Computed values

monoclinic Sn₂Pb₇Si in No. 8
functional: MACE-MPA-0 (machine-learned potential)
volume of the conventional unit cell (Z = 2): 766.4 Å³
volume per atom: 38.32 Å³

monoclinic C₆H₈N₂O₂ in No. 14
functional: r²SCAN+D3(BJ)
volume of the conventional unit cell: 304.0 Å³
number of atoms in the cell: 36

orthorhombic BaLaNiTe₃ in No. 63
functional: r²SCAN+rVV10
unit cell volume: 785.8 Å³
number of atoms in the cell: 24

cubic Cs₂LiAlF₆ in No. 225
functional: HSE
unit cell volume: 622.8 Å³
number of atoms in the cell: 40

orthorhombic CdNiO₂ in No. 47
functional: PET-OMat-S (machine-learned potential)
unit cell volume: 47.22 Å³
number of atoms in the cell: 4

orthorhombic silver niobate (AgNbO₃) in No. 57
functional: PBE0
volume of the conventional unit cell: 490.0 Å³
number of atoms in the cell: 40

orthorhombic GaSBr in No. 59
functional: rev-vdW-DF2
unit-cell volume (6 atoms): 138.0 Å³

monoclinic GaY₂BN₄ in No. 6
functional: PET-OMat-S (machine-learned potential)
unit cell volume (Z = 1): 98.07 Å³

tetragonal NpIrPtGaSi in No. 129
functional: r²SCAN
volume of the unit cell: 177.8 Å³
number of formula units Z: 2

monoclinic LiCaNiF₆ in No. 15
functional: r²SCAN
unit cell volume: 427.0 Å³
number of atoms in the cell: 36

rhombohedral HfSiC₂ in No. 160
functional: GGA-PBEsol
unit-cell volume (hexagonal axes, 12 atoms): 156.1 Å³

Sc2NbAlC in P4/mmm
functional: GGA-PBEsol
unit-cell volume (5 atoms): 83.59 Å³

rock-salt indium antimonide in No. 225
functional: r²SCAN+rVV10
cell volume V (8 atoms): 221.9 Å³

orthorhombic GeAsSe in No. 52
functional: rVV10
conventional cell volume (Z = 8): 639.9 Å³

rock-salt thorium monosulfide
functional: AM05
unit cell volume (8 atoms): 180.4 Å³

GaAl4P5 in Imm2
functional: r²SCAN+rVV10
cell volume V: 407.7 Å³
number of formula units Z: 2
volume per atom: 20.38 Å³

ThSe2 in Pnma
functional: GGA-PBE
unit cell volume (Z = 4): 309.5 Å³

triclinic Bi₂₄B₂O₃₉ in No. 1
functional: r²SCANh
conventional cell volume (65 atoms): 1045 Å³

orthorhombic YIn₂N₃ in No. 31
functional: r²SCAN
unit-cell volume: 1104 Å³
number of formula units Z: 12

In2Ga5As7 in R3m
functional: PET-OMAD-S (machine-learned potential)
cell volume (hexagonal axes): 1021 Å³
number of formula units Z: 3
volume per atom: 24.31 Å³

tetragonal mercurous iodide (HgI) in No. 139
functional: PBEsol+D3(BJ)-ATM
unit cell volume: 278.6 Å³
number of atoms in the cell: 8

monoclinic Ba₂YSe₃ in No. 12
functional: r²SCAN+rVV10
unit-cell volume (Z = 4): 740.4 Å³

NbMoS2Se2 in Cm
functional: rVV10
unit cell volume (Z = 2): 244.9 Å³

orthorhombic ordered Cd₀.₂₅Zn₀.₇₅Se₀.₂₅S₀.₇₅ in No. 38
functional: r²SCAN
unit-cell volume (16 atoms): 347.7 Å³